GAM gives LaYCo2Ge2Si4 (Amm2) a formation energy of -0.52 eV per atom.
DFT (PBEsol) gives K2ZnH4 (I4/mmm) a density of 2.503 g/cm³, a mean distance to the nearest neighbour of 2.086 Å, a lattice constant a of 3.860 Å, a lattice constant c of 13.14 Å and a mean distance from the Zn site to its 6 nearest neighbours of 1.889 Å.
CAM-B3LYP gives diamond-cubic Ge (Fd-3m) (on the r2SCAN structure) a calculated band gap of 2.73 eV.
DFT (PBEsol) predicts that rock-salt zirconium(III) nitride (100) has a surface energy of 1.63 J/m².
DFT (r2SCAN) predicts that Sc4Ni2RhGa intermetallic (R-3m, no. 166) has a field gradient Vzz (Ni) of -0.18 ×10²¹ V/m², a field gradient's asymmetry (Ni) of 0.00, a quadrupole coupling size (Ni) of 0.698 MHz, a highest NQR line (Ni) of 0.349 MHz, a field gradient Vzz (Rh) of 0.36 ×10²¹ V/m² and a field gradient's asymmetry (Rh) of 0.00.
DFT (r2SCAN) gives the yttrium cobalt boride YCo4B4 (P4_2/nmc, no. 137) a field gradient Vzz (Y) of -4.00 ×10²¹ V/m², a field gradient's asymmetry (Y) of 0.02, a field gradient Vzz (Co) of -2.16 ×10²¹ V/m², a field gradient's asymmetry (Co) of 0.81, a quadrupole coupling size (Co) of 22.0 MHz and a highest NQR line (Co) of 4.38 MHz.
DFT (r2SCAN) gives the palladium gallium arsenide Pd5GaAs (P4/mmm, no. 123) (remark: has imaginary modes) a most imaginary phonon frequency of -21 cm-1 and a highest phonon frequency of 272 cm-1.
DFT (r2SCAN) predicts that the cesium cobalt zinc arsenide Cs5Co9ZnAs10 (I-4, no. 82) has a largest atomic moment of 1.30 μB, a magnetisation of 0.00 T, a size of the spin polarisation at Fermi level of 0.00 % and a lead of parallel spins over the best other order of -15 meV per magnetic atom.
r2SCAN+rVV10 predicts that Sb2Te3 on InSe has a binding energy of 13.3 meV/Å², a spacing of 3.52 Å and an interface dipole of -0.0860 eV.
DFT (r2SCAN) predicts that monoclinic Sr2ScSbO6 has a band gap's slope at 300 K of -1.01 meV/K, a band gap's zero point shift of -647 meV, a band gap's shift at 300 K of -813 meV, a band gap's change from 0 to 300 K of -166 meV and a mean electronic permittivity of 3.90.
hybrid DFT (HSE06) predicts that C24H12I4N2 (P-1) has a calculated least direct gap of 2.06 eV, a calculated band gap with spin-orbit coupling of 1.97 eV and a calculated least direct gap with spin-orbit coupling of 1.97 eV.
r2SCAN with HSE06 band edges gives an Al dopant on a Si site (Al_Si) in clinopyroxene zinc metasilicate (remark: further charges may be stable) a zero phonon line (electron capture at charge 0) of 3.88 eV, a relaxation energy (electron capture at charge 0) of 1.14 eV, a mean phonon energy (electron capture at charge 0) of 64 meV, a lower bound on the Huang Rhys factor (electron capture at charge 0) of 18.0, a classical barrier to nonradiative capture (electron capture at charge 0) of 1.64 eV and an emission peak if radiative (electron capture at charge 0) of 2.74 eV.